Task: estimate the DFT-r2SCAN result for V2S3 (C2/c).
Answer: unit cell volume 343.6 Å³ and number of formula units Z 4